Compound; Space group; Case; Functional; Remark; Result
CuLa2Rh4Sn3; P-4m2; -; r2SCAN; -; "quadrupole coupling size (Cu) 0.448 MHz; highest NQR line (Cu) 0.224 MHz"
AgCuIn2S4; I-42m; electrons; r2SCAN with spin–orbit coupling; The undoped crystal's own electrons and holes change the coefficient by 10 μV/K or more up to 10¹⁸ per cm³ at 600 K and up to 10¹⁹ at 900 K, and the second set's often at heavier doping and lower temperature too. Those values hang on the gap, and on giving electrons and holes the same relaxation time. r2SCAN usually makes a gap too narrow. HSE06 gives these bands a gap of 1.09 eV; "Seebeck coefficient at 300 K (doping 1e+18 per cm³) -200 μV/K; Seebeck coefficient at 300 K (doping 1e+19 per cm³) -72 μV/K; Seebeck coefficient at 300 K (doping 1e+20 per cm³) -26 μV/K"
GaIrSr3; Pmmn; -; r2SCAN; metallic, and in good metals electrons carry most of the heat; "bulk over shear modulus 2.20; longitudinal sound speed 2.70 km/s; transverse sound speed 1.44 km/s; mean sound speed 1.60 km/s; Debye temperature 151 K; minimum lattice thermal conductivity 0.31 W/(m K)"
Cu3RuY4; -; thin film exposing the (110) face, about 7 Å thick, with nickel in place of the outermost copper; HSE06; -; density of states within about 0.2 eV of the Fermi level 0.639 states/eV per atom